DFT results

According to r2SCAN, NiRh$_2$InC [P4/mmm] has an unscreened intraband plasma energy of 3.40 eV, a minimum principal-axis bare plasma energy ħω_p,min of 3.26 eV, a lowest-energy plasmon of 15.27 eV, a solar absorptance of an opaque sample of 48 %, a T$_{vis}$ of a 10 nm film of 29 % and a hyperbolic bandwidth of 0.00 eV.
At the r2SCAN level, Sr2Ir2Zn3Ga [Cm] shows a C$_{abs}$/V of a small sphere in water (400–700 nm) of 19 μm²/μm³ and a C$_{abs}$/V of a small sphere in water (700–1350 nm) of 6.6 μm²/μm³.
According to r2SCAN, HfTa$_4$Nb$_2$ [Ama2] has a Hf 5d orbital occupancy per atom of 3.1, an occupied Hf 5d band center relative to the Fermi level of -1.80 eV, a Ta 5d orbital occupancy per atom of 4.0, an occupied Ta 5d band center relative to the Fermi level of -1.78 eV, a Nb 4d orbital occupancy per atom of 4.3 and an occupied Nb 4d band center relative to the Fermi level of -1.89 eV.
According to r2SCAN+rVV10, glassy Si–Y–O–N (25.4 at.% Si, 16.2 at.% Y, 25.1 at.% O and 33.3 at.% N) (remark: a learned potential made the glass) has a Cahill–Pohl κ$_{min}$ at room temperature of 1.2 W/(m·K), a high-temperature k$_{min}$ from the Cahill model of 1.5 W/(m·K), a longitudinal speed of sound of 6.89 km s⁻¹ and a transverse sound velocity of 3.70 km s⁻¹.